DFT results

When KLa2NbO6 (C2/m) is calculated with r2SCAN+D3(BJ), the computed direct gap E$_g$,dir is 4.232 eV.